(100)-oriented orthorhombic NiSrC<sub>2</sub> surface (Amm2), a half-occupied layer of Sr termination above NiC<sub>2</sub>, from the bulk band edges by HSE -> surface ionization energy 2.0 eV
(001)-oriented tetragonal TaBaRbO<sub>4</sub> surface (P4/nmm) by r²SCAN -> surface ionization energy 3.7 eV